DFT results

[DFT-r2SCAN] Ta₃Nb₅N₁₂ [Pm, monoclinic]: magnetic moment = 0.00 μB/formula unit
[DFT-PBE] HgF2 [Pnma]: magnetic moment = 0.00 μB/formula unit